Calculations on Tl$_4$BSe$_3$Br [No. 160] with r2SCAN yield a net moment per formula unit of 0.00 μB.

Calculations on Na$_4$PuO$_5$ [No. 87] with r2SCAN+U yield a magnetic moment per formula unit of 0.00 μB.

With HSE06, we obtain for Li$_5$Au$_3$Ti$_4$O$_{12}$ [No. 12] a net magnetic moment of 0.00 μB/formula unit.

With r2SCAN, we obtain for RbLiVO$_3$ [No. 63] (remark: another spin order may be lower) a total magnetic moment of 1.00 μB per formula unit.

With r2SCAN, we obtain for Co$_4$AsP$_3$ [No. 6] a magnetic moment of 1.22 μB/formula unit.

With PBE, we obtain for ScTa$_3$Ir$_2$Pt$_2$ [No. 47] a net magnetic moment of 0.00 μB/formula unit.

With r2SCAN, we obtain for Sr$_2$ZnBeO$_4$ [No. 82] a net magnetic moment of 0.00 μB/formula unit.

With LAK, we obtain for CrPbO$_4$ [No. 65] (remark: another spin order may be lower) a net magnetic moment of 2.00 μB per formula unit.

Calculations on Ho$_4$MnS$_7$ [No. 8] with r2SCAN (remark: 4f moments left out) yield a total magnetic moment of 0.00 μB per formula unit.

With r2SCAN, we obtain for r-TiAl$_2$ a net magnetic moment of 0.00 μB per formula unit.

Calculations on MnIr$_2$ [No. 65] with PBEsol+SOC (remark: other calculations of this phase find no net moment) yield a total spin moment of 2.43 μB/formula unit.

Calculations on β-chromium oxide hydroxide [No. 31] with HSE06 yield a magnetic moment of 0.00 μB per formula unit.